Computed values

formula, symmetry, case, method, result
Sc2Nb2Fe2SiGe3, Cm, -, DFT-PBEsol, N(E) within ~0.2 eV of EF 0.706 states/eV per atom
AgNi2VS4, P-42m, -, OFR2, N(E) within ~0.2 eV of EF 0.646 states/eV per atom; spin polarisation near the Fermi level -79.70 %; maximum local spin moment 0.637 μ_B
GeWS2Se2, C2/m, -, HLE17, N(E) within ~0.2 eV of EF 0.386 states/eV per atom
CdPtSn2O6, Cmmm, "+1.5% uniaxial strain along [001], other dimensions held", rVV10, N(E) within ~0.2 eV of EF 0.079 states/eV per atom